C18H14N2O5 (Cmc21)
functional: r2SCAN+rVV10
electric field gradient Vzz at N: -9.37 ×10²¹ V/m²
N quadrupolar asymmetry parameter ηQ: 0.42
N quadrupolar coupling magnitude: 4.63 MHz
frequency of the uppermost N NQR line: 3.96 MHz

Ba₃Sc₂HfO₉ (P3̄m1)
functional: r2SCAN meta-GGA
first-neighbor distance r(Hf–O): 2.08 Å
first-neighbor distance r(Sc–O): 2.09 Å
first-neighbor distance r(Ba–O): 2.94 Å

Sc₂FeAl₄Ge₂ (I4/mmm)
functional: r2SCAN meta-GGA
formation energy: -0.53 eV/atom

Ba2NiUO6 (Fm-3m)
functional: r2SCAN+U
mean vibrational wavenumber of the Ba sublattice: 98 cm⁻¹
mean vibrational wavenumber of the Ni sublattice: 207 cm⁻¹
mean vibrational wavenumber of the U sublattice: 173 cm⁻¹
mean vibrational wavenumber of the O sublattice: 351 cm⁻¹

ZnSb2O6 (P42/mnm)
functional: r2SCAN meta-GGA
hole effective mass mh* in the (001) plane: 1.1 m0
hole mass parallel to the c-axis: 11 m0

Ba₃Zn (Cmcm)
functional: r2SCAN+rVV10
magnetic polarization J: 0.045 T
spin polarization of the density of states at the Fermi level: 23 %

PdAl (P213)
functional: r2SCAN, harmonic
lowest zone-centre optical mode frequency calculated with r2SCAN (negative if imaginary): 132 cm⁻¹
highest zone-centre mode frequency from r²SCAN, neglecting LO–TO splitting: 339 cm⁻¹
lowest phonon frequency at cell-doubling wave vectors from r2SCAN (negative values denote imaginary modes): 90 cm⁻¹
phonon ω_min (r2SCAN, negative if imaginary, else 0): 0 cm⁻¹
maximum phonon energy ħω_max (r²SCAN): 360 cm⁻¹
average phonon frequency ⟨ω⟩ calculated with r2SCAN: 206 cm⁻¹

Hg₂InF₈ (C2/m)
functional: r2SCAN+rVV10
formation energy relative to the convex hull: 76 meV per atom
cohesive energy per atom: 2.91 eV/atom
density ρ: 6.84 g/cm³
energy of formation including the spin-orbit interaction: -1.886 eV/atom

LiPuO₂(AsO₄) (P1̄)
functional: HSE06 hybrid DFT
theoretical direct gap Eg^dir: 3.41 eV

LiAsO₃ (lithium metaarsenate) (C2/c), (100) slab, terminated by half a layer of Li, with O beneath
functional: r2SCAN meta-GGA
energy of occupied surface states above the valence band maximum: 0.24 eV
average surface stress (fxx + fyy)/2 (positive in tension): 0.0 N/m

Np2Rh3As (R-3m)
functional: r2SCAN meta-GGA
smallest supercell area lattice-matched to diamond(001) within 2%: 95 Å²
in-plane strain ε at the optimal simple epitaxial match with diamond(001): 9.9 %

LiCuCl₄ (P2₁/c)
functional: r2SCAN+rVV10
avg. Bader charge (Li): 0.91 e
avg. Bader charge (Cu): 1.03 e
avg. Bader charge (Cl): -0.48 e

Cs2TlAlH6 (Fm-3m)
functional: r2SCAN meta-GGA
splitting of the top two valence bands: 1.02 eV

wurtzite aluminum antimonide, (101̄3) slab
functional: r2SCAN meta-GGA
specific surface energy: 0.69 J/m2

ZrPd2P2 (P-3m1)
functional: r2SCAN meta-GGA
real part of the dielectric function at 633 nm: 0.26
ε″(633 nm): 15

ordered Cs₂.₇₅Li₀.₂₅MnO₄ (I4̄2m)
functional: r2SCAN+U
net spin moment: 0.00 μB per atom

tetragonal double perovskite Cs₂AgAuCl₆
functional: r2SCAN+rVV10
electron effective mass m*: 0.40 m0

Sr₄Pd₃Zn (Pmm2)
functional: r2SCAN meta-GGA
ratio of absorption cross-section to particle volume for a small sphere suspended in water at wavelengths of 400 to 700 nm: 28 μm²/μm³
ratio of absorption cross-section to particle volume for a small sphere suspended in water at wavelengths of 700 to 1350 nm: 8.7 μm²/μm³

RbPuSeS (R3m)
functional: r2SCAN+rVV10
electric field gradient Vzz at S: -0.59 ×10²¹ V/m²
S quadrupolar asymmetry parameter ηQ: 0.23
S quadrupolar coupling magnitude: 0.988 MHz
frequency of the uppermost S NQR line: 0.498 MHz

Rh2CuZn3 (Cmmm), (110) surface
functional: r2SCAN+rVV10
specific surface energy: 2.15 J/m2

Na7BiMg2HgTeO12 (C2)
functional: r2SCAN meta-GGA
largest eigenvalue of κ_lat (r2SCAN, phonon BTE, T = 300 K): 2.71 W/(m K)

SiS2 (P21/c)
functional: HSE06 hybrid DFT
theoretical bandgap energy: 4.08 eV

NiPd₁₄Au (Amm2)
functional: r2SCAN meta-GGA
Ni local moment: 1.28 Bohr magnetons
Au local moment: 0.06 Bohr magnetons

Heusler-type trimanganese silicide, uniaxial [001] strain of -3.6%, laterally clamped
functional: HSE06 hybrid DFT
net spin moment: 0.75 μB per atom

CoNiPd₄ (Amm2)
functional: DFT (PBEsol)
net spin moment: 0.70 μB per atom

BaIn2Si3O10 (P21/m), at 300 K
functional: r2SCAN meta-GGA
lattice thermal conductivity: 3.8 W/(m K)
isotopically pure κph: 3.8 W/(m K)
phonon thermal conductivity κph in grains of size 100 nm: 2.6 W/(m K)
lattice contribution to the thermal diffusivity: 1.7 mm²/s
volumetric heat capacity at constant volume: 2.23 MJ/(m³ K)
heat-capacity-weighted mean anharmonic linewidth relative to frequency (%): 1.8

CsAg2PS4 (I222)
functional: r2SCAN+rVV10
avg. Bader charge (Cs): 0.80 e
avg. Bader charge (Ag): 0.41 e
avg. Bader charge (P): 1.50 e
avg. Bader charge (S): -0.78 e

ordered Ba₂.₅Ca₀.₅SiO (Imm2)
functional: PET-OMAD-S (machine-learned potential)
maximum zone-centre vibrational frequency of the computational cell: 332.7 cm⁻¹

SrHgO₂ (R3̄m), at T = 300 K
functional: r2SCAN meta-GGA
third- to second-order force ratio F3/F2 in percent at classical thermal displacements: 20
percent of heat-carrying phonon scattering due to four-phonon processes: 8
percentage contribution of tunneling to thermal conductivity: 1

ordered InP₀.₅As₀.₅ (Pmn2₁), (100) slab, t_film = 10.6 Å
functional: r2SCAN+SOC
remark: doubtful: it includes the strain energy of another functional's geometry
specific surface energy: 0.67 J/m2

DyNi(SO4)(OH)3 (Pnma)
functional: r2SCAN+U
C11: 158 GPa
C12: 58.0 GPa
C13: 59.6 GPa
C22: 123 GPa
C23: 49.0 GPa
C33: 140 GPa

La₃MgSn₁₂ (P4/mmm)
functional: r2SCAN meta-GGA
shear modulus: 15.9 GPa
Young modulus: 43.6 GPa
Poisson's ratio: 0.37
density ρ: 7.14 g/cm³
B: 56.9 GPa
universal elastic anisotropy index: 0.72